Calculated properties

When PdTa2 (P4/nmm) is calculated with r²SCAN, the E above hull is 0.0 meV/atom, the cohesive energy per atom is 6.94 eV/atom, the density of states at the Fermi energy is 0.80 per eV per atom, the γ_band is 5.67 mJ/(mol K²), the ρ is 15.33 g/cm^3 and the energy of formation including the spin-orbit interaction is -0.269 eV/atom.
When PtPd12Fe6 (R-3) is calculated with r²SCAN, the E above hull is 54 meV/atom, the cohesive energy per atom is 4.49 eV/atom, the density of states at the Fermi energy is 0.67 per eV per atom, the γ_band is 30.2 mJ/(mol K²), the ρ is 11.06 g/cm^3 and the energy of formation including the spin-orbit interaction is -0.122 eV/atom.
When TiZr5O3 (P31m) is calculated with PBEsol+DMFT, the electronic specific heat coefficient is 7.164 mJ/(mol K²).
We ran r²SCAN on ZnCuSr2O2Se2 (P3m1) and found that its E above hull is 53 meV/atom, its cohesive energy per atom is 4.24 eV/atom, its density of states at the Fermi energy is 0.32 per eV per atom, its γ_band is 6.08 mJ/(mol K²) and its ρ is 5.07 g/cm^3.
We ran PBEsol+DMFT on the (110) GaPdLa2 surface (P4/mmm) (5.1 Å thick film) and found that its electronic specific heat coefficient is 11.980 mJ/(mol K²).
When the (10-10) Ni5Ir surface (P-62m) (3.8 Å thick film) is calculated with PBEsol+DMFT, the electronic specific heat coefficient is 125.94 mJ/(mol K²).
We ran r2SCAN+U on PdFe2O5 (C2/c) and found that its phonon contribution to the entropy (T = 50 K) is 4.8 J/(mol K), its phonon contribution to the entropy (T = 100 K) is 26.4 J/(mol K), its phonon contribution to the entropy (T = 200 K) is 82.4 J/(mol K), its phonon contribution to the entropy (T = 298 K) is 135.2 J/(mol K), its phonon contribution to the entropy (T = 600 K) is 253.6 J/(mol K) and its phonon contribution to the entropy (T = 1000 K) is 350.4 J/(mol K).
When Ce2Th2Te7 (Cm) is calculated with r2SCAN+rVV10, the E above hull is 13 meV/atom, the cohesive energy per atom is 5.09 eV/atom, the density of states at the Fermi energy is 0.03 per eV per atom, the γ_band is 0.7 mJ/(mol K²), the ρ is 7.56 g/cm^3 and the energy of formation including the spin-orbit interaction is -1.547 eV/atom.
When Ga3V (I4/mmm) is calculated with PBEsol+DMFT, the electronic specific heat coefficient is 3.624 mJ/(mol K²).
When Mn2Ba2OSe2F2 (I4/mmm) is calculated with r²SCAN, the phonon contribution to the entropy (T = 50 K) is 36.0 J/(mol K), the phonon contribution to the entropy (T = 100 K) is 111.6 J/(mol K), the phonon contribution to the entropy (T = 200 K) is 230.4 J/(mol K), the phonon contribution to the entropy (T = 298 K) is 312.3 J/(mol K), the phonon contribution to the entropy (T = 600 K) is 463.5 J/(mol K) and the phonon contribution to the entropy (T = 1000 K) is 576.9 J/(mol K).
We ran PBEsol+DMFT on CuRhMo2 (P4/mmm) (lattice parameters set to Mo2RhPt values) and found that its electronic specific heat coefficient is 13.772 mJ/(mol K²).
When PtPd5Fe6 (Immm) is calculated with r²SCAN, the E above hull is 13 meV/atom, the cohesive energy per atom is 4.67 eV/atom, the density of states at the Fermi energy is 0.61 per eV per atom, the γ_band is 17.2 mJ/(mol K²), the ρ is 10.71 g/cm^3 and the energy of formation including the spin-orbit interaction is -0.155 eV/atom.
When NbVCN (R-3m) is calculated with PBEsol+DMFT, the electronic specific heat coefficient is 5.020 mJ/(mol K²).
When Ga2GeS (I-42d) is calculated with r²SCAN, the phonon contribution to the entropy (T = 50 K) is 14.0 J/(mol K), the phonon contribution to the entropy (T = 100 K) is 42.4 J/(mol K), the phonon contribution to the entropy (T = 200 K) is 92.0 J/(mol K), the phonon contribution to the entropy (T = 298 K) is 127.2 J/(mol K), the phonon contribution to the entropy (T = 600 K) is 194.0 J/(mol K) and the phonon contribution to the entropy (T = 1000 K) is 244.4 J/(mol K).
When YI3 (yttrium iodide) (R-3) is calculated with r2SCAN+rVV10, the phonon contribution to the entropy (T = 50 K) is 48.4 J/(mol K), the phonon contribution to the entropy (T = 100 K) is 99.2 J/(mol K), the phonon contribution to the entropy (T = 200 K) is 162.4 J/(mol K), the phonon contribution to the entropy (T = 298 K) is 200.8 J/(mol K), the phonon contribution to the entropy (T = 600 K) is 270.0 J/(mol K) and the phonon contribution to the entropy (T = 1000 K) is 320.8 J/(mol K). In experiments on YI3 (R-3), the standard entropy is 207.1 J/(mol K) (298 K).
When Sc8As3Se4 (C2/m) is calculated with r²SCAN, the E above hull is 48 meV/atom, the cohesive energy per atom is 5.01 eV/atom, the density of states at the Fermi energy is 0.46 per eV per atom, the γ_band is 16.4 mJ/(mol K²) and the ρ is 4.71 g/cm^3.
When Zr4CuAl (I422) is calculated with r²SCAN, the E above hull is 28 meV/atom, the cohesive energy per atom is 5.28 eV/atom, the density of states at the Fermi energy is 0.68 per eV per atom, the γ_band is 9.54 mJ/(mol K²) and the ρ is 6.32 g/cm^3.
We ran r²SCAN on Al2BaGe2 (Pnma) and found that its E above hull is 0.0 meV/atom, its cohesive energy per atom is 3.89 eV/atom, its density of states at the Fermi energy is 0.05 per eV per atom, its γ_band is 0.60 mJ/(mol K²) and its ρ is 4.64 g/cm^3.
We ran r²SCAN on RuPaPH (P4/nmm) and found that its E above hull is 0.0 meV/atom, its cohesive energy per atom is 5.51 eV/atom, its density of states at the Fermi energy is 0.55 per eV per atom, its γ_band is 5.24 mJ/(mol K²), its ρ is 11.01 g/cm^3 and its energy of formation including the spin-orbit interaction is -0.925 eV/atom.
We ran GGA-PBEsol on SrNaP (P-62m) and found that its entropy at 298.15 K is 102.69 J/(mol K).
We ran r2SCAN+rVV10 on ZnY8P3Te4 (R-3m) and found that its E above hull is 42 meV/atom, its cohesive energy per atom is 5.15 eV/atom, its density of states at the Fermi energy is 0.26 per eV per atom, its γ_band is 9.9 mJ/(mol K²), its ρ is 5.51 g/cm^3 and its energy of formation including the spin-orbit interaction is -1.582 eV/atom.
When SrYbPBr (R3m) is calculated with r2SCAN+rVV10, the E above hull is 39 meV/atom, the cohesive energy per atom is 4.09 eV/atom, the density of states at the Fermi energy is 0.53 per eV per atom, the γ_band is 5.00 mJ/(mol K²), the ρ is 5.55 g/cm^3 and the energy of formation including the spin-orbit interaction is -1.774 eV/atom.
We ran r²SCAN on Ga4Ni3Y (P4/mmm) and found that its E above hull is 96 meV/atom, its cohesive energy per atom is 4.14 eV/atom, its density of states at the Fermi energy is 0.55 per eV per atom, its γ_band is 10.40 mJ/(mol K²) and its ρ is 7.26 g/cm^3.
When YEuLiSe3 (C2/m) is calculated with r²SCAN, the E above hull is 16 meV/atom, the cohesive energy per atom is 4.65 eV/atom, the density of states at the Fermi energy is 0.19 per eV per atom, the γ_band is 2.70 mJ/(mol K²) and the ρ is 5.39 g/cm^3.
We ran PBEsol+DMFT on PdLa2Si (Amm2) and found that its electronic specific heat coefficient is 6.336 mJ/(mol K²).
We ran r²SCAN on PtRhZrMg (F-43m) and found that its E above hull is 37 meV/atom, its cohesive energy per atom is 5.55 eV/atom, its density of states at the Fermi energy is 0.62 per eV per atom, its γ_band is 5.88 mJ/(mol K²), its ρ is 10.27 g/cm^3 and its energy of formation including the spin-orbit interaction is -0.907 eV/atom.
We ran r²SCAN on Al9Rh3La2 (C2/c) and found that its E above hull is 0.0 meV/atom, its cohesive energy per atom is 4.87 eV/atom, its density of states at the Fermi energy is 0.39 per eV per atom, its γ_band is 12.7 mJ/(mol K²) and its ρ is 5.61 g/cm^3.
We ran r²SCAN on CaCuMg14O16 (Pmmm) and found that its molar heat capacity at constant volume at 50 K is 22 J/(mol K), its molar heat capacity at constant volume at 100 K is 157 J/(mol K), its molar heat capacity at constant volume at 200 K is 451 J/(mol K), its molar heat capacity at constant volume at 298 K is 602 J/(mol K), its molar heat capacity at constant volume at 600 K is 739 J/(mol K) and its molar heat capacity at constant volume at 1000 K is 778 J/(mol K).
When helvite (Mn4Be3Si3O12S) is calculated with r2SCAN+U, the phonon contribution to the entropy (T = 50 K) is 18 J/(mol K), the phonon contribution to the entropy (T = 100 K) is 80 J/(mol K), the phonon contribution to the entropy (T = 200 K) is 225 J/(mol K), the phonon contribution to the entropy (T = 298 K) is 356 J/(mol K), the phonon contribution to the entropy (T = 600 K) is 665 J/(mol K) and the phonon contribution to the entropy (T = 1000 K) is 934 J/(mol K).
When amorphous ZnO–Ga2O3–Al2O3 (70.1 mol% ZnO, 18.8 mol% Ga2O3, 11 mol% Al2O3) is calculated with r2SCAN+rVV10 (remark: a learned potential made the glass), the vibrational entropy at 300 K is 2.48 k_B per atom and the energy of zero-point motion is 68.2 meV/atom.
When SnTe (tin telluride) (Pnma) is calculated with r2SCAN+rVV10, the molar heat capacity at constant volume at 50 K is 30.6 J/(mol K), the molar heat capacity at constant volume at 100 K is 43.0 J/(mol K), the molar heat capacity at constant volume at 200 K is 48.0 J/(mol K), the molar heat capacity at constant volume at 298 K is 49.0 J/(mol K), the molar heat capacity at constant volume at 600 K is 49.6 J/(mol K) and the molar heat capacity at constant volume at 1000 K is 49.8 J/(mol K). In the lab, SnTe (NaCl type, Fm-3m) shows a heat capacity of 12 cal/(mol K) (300 K).
We ran PBEsol+DMFT on TiNbN (P4/nmm) and found that its electronic specific heat coefficient is 3.363 mJ/(mol K²).